Calculations on Ge2 Ni1 Y2 (C2/m) with r2SCAN yield a magnetic ordering temperature in the mean-field approximation of 245 K and a Curie–Weiss θ of 243 K.

Calculations on Ca2 Cu3 O5 (Cmmm) with r2SCAN yield a magnetic ordering temperature in the mean-field approximation of 462 K, a Curie–Weiss θ of -306 K, a magnon energy bandwidth of 533 meV and a max. magnon speed of 200 km/s.

With r2SCAN+U, we obtain for Ca1 O10 V4 (Pmm2) a magnetic ordering temperature in the mean-field approximation of 91 K, a Curie–Weiss θ of -97 K, a magnon energy bandwidth of 39 meV and a max. magnon speed of 13 km/s.

Calculations on A-site-ordered spinel LiGaCr4S8 with r2SCAN yield a magnetic ordering temperature in the mean-field approximation of 165 K, a Curie–Weiss θ of 139 K and a magnon energy bandwidth of 42 meV.

Calculations on Ti4Mn3Cu (P4/mmm) with r2SCAN yield a magnetic ordering temperature in the mean-field approximation of 877 K and a Curie–Weiss θ of 876 K.

With r2SCAN+U, we obtain for Ba2 Mn1 Nb1 O6 (C2/c) a magnetic ordering temperature in the mean-field approximation of 80 K, a Curie–Weiss θ of 22 K, a magnon energy bandwidth of 20 meV, a max. magnon speed of 7.0 km/s and a magnon velocity (minimum) of 0.66 km/s.

Calculations on Zn4MnOS4 (Cm) with r2SCAN yield a magnetic ordering temperature in the mean-field approximation of 320 K, a Curie–Weiss θ of -350 K, a magnon energy bandwidth of 32 meV and a max. magnon speed of 18 km/s.

Calculations on Al3 Fe1 Sc3 Sn2 (P-62m) with r2SCAN (remark: The state that began with all its spins parallel has lost its moments, and lies 46 meV per spin above this order in r2SCAN, which is far less than parallel spins do in the model. So its spins don't follow the model, and none of these values can be relied on) yield a magnetic ordering temperature in the mean-field approximation of 457 K, a Curie–Weiss θ of -576 K, a magnon energy bandwidth of 147 meV and a max. magnon speed of 89 km/s.